DFT results

Na3Ba3P2Sb [P-62m]
functional: PET-OMat-S (machine-learned potential)
unit cell volume: 279.0 Å³
number of formula units Z: 1

CdAlSbS [R3m]
functional: r²SCAN+rVV10
volume of the conventional unit cell (hexagonal axes): 323.9 Å³
number of atoms in the cell: 12

KScTe<sub>2</sub> [R3m, rhombohedral]
functional: LDA
unit-cell volume (hexagonal axes): 364.1 Å³
number of formula units Z: 3
volume per atom: 30.34 Å³

MgScNO [P4/mmm, tetragonal]
functional: MACE-MPA-0 (machine-learned potential)
volume of the unit cell (Z = 1): 43.22 Å³

pseudo-hollandite TlCr<sub>5</sub>Se<sub>8</sub>
functional: LAK
unit cell volume: 642.6 Å³
number of atoms in the cell: 28
volume per atom: 22.95 Å³

Fe5CoPd6 [Immm]
functional: PET-OMat-S (machine-learned potential)
unit cell volume: 329.2 Å³
number of formula units Z: 2

Ti<sub>2</sub>Pd<sub>3</sub>Cu<sub>3</sub> [R32, rhombohedral]
functional: r²SCAN
unit cell volume (hexagonal axes, 24 atoms): 334.8 Å³

C<sub>2</sub>H<sub>6</sub>Zn [P2<sub>1</sub>/c, monoclinic]
functional: rVV10
unit cell volume (Z = 2): 174.2 Å³

Cs<sub>2</sub>CaScBr<sub>6</sub> [R3m, rhombohedral]
functional: r²SCAN+rVV10
unit cell volume (hexagonal axes, Z = 6): 2051 Å³
volume per atom: 34.18 Å³

Nb4V3WAl4 [P2/m]
functional: PBEsol
conventional cell volume (12 atoms): 186.1 Å³
volume per atom: 15.51 Å³

CaSrC₂O₆ [Pmc2₁]
functional: r²SCAN
unit-cell volume: 247.6 Å³
number of formula units Z: 2
volume per atom: 12.38 Å³

C<sub>23</sub>H<sub>11</sub>F<sub>5</sub>Te<sub>2</sub>S<sub>2</sub> [P-1, triclinic]
functional: BEEF-vdW
conventional cell volume: 1173 Å³
number of formula units Z: 2